Formula, Space group, Theory, Result
monoclinic Ca3 Ga1, P21/m, r²SCAN, single-crystal elastic constant C46 2.9 GPa
orthorhombic Mn1 Ni1 P1, Pnma, r²SCAN, single-crystal elastic constant C44 79.6 GPa; single-crystal elastic constant C55 79.6 GPa; single-crystal elastic constant C66 66.1 GPa
monoclinic Ba2 Bi4 Ca1 In2, C2/m, r2SCAN+rVV10, single-crystal elastic constant C11 50.9 GPa; single-crystal elastic constant C12 21.7 GPa; single-crystal elastic constant C13 18.2 GPa; single-crystal elastic constant C22 56.5 GPa; single-crystal elastic constant C23 34.7 GPa; single-crystal elastic constant C33 36.0 GPa
Ir5Zn2AlB2, P4/mbm, r²SCAN, single-crystal elastic constant C11 391 GPa; single-crystal elastic constant C12 195 GPa; single-crystal elastic constant C13 154 GPa; single-crystal elastic constant C33 509 GPa; single-crystal elastic constant C44 98.6 GPa; single-crystal elastic constant C66 109 GPa
cubic Cr4 Mo1 Pt1, F-43m, r²SCAN, single-crystal elastic constant C11 314 GPa; single-crystal elastic constant C12 148 GPa; single-crystal elastic constant C44 112 GPa
monoclinic Br6 Cs3 In1 Rb2, C2/m, r2SCAN+rVV10, single-crystal elastic constant C11 36.0 GPa; single-crystal elastic constant C12 4.9 GPa; single-crystal elastic constant C13 6.2 GPa; single-crystal elastic constant C22 23.6 GPa; single-crystal elastic constant C23 18.1 GPa; single-crystal elastic constant C33 22.5 GPa
MgV4O8, C2, r2SCAN+U, single-crystal elastic constant C44 70.8 GPa; single-crystal elastic constant C55 63.5 GPa; single-crystal elastic constant C66 87.6 GPa; single-crystal elastic constant C15 -7.3 GPa; single-crystal elastic constant C25 -3.4 GPa; single-crystal elastic constant C35 -10.5 GPa
triclinic F1 Se1, P1, r2SCAN+rVV10, single-crystal elastic constant C44 4.4 GPa; single-crystal elastic constant C55 11.1 GPa; single-crystal elastic constant C66 3.9 GPa; single-crystal elastic constant C14 0.0 GPa; single-crystal elastic constant C15 -1.8 GPa; single-crystal elastic constant C16 0.8 GPa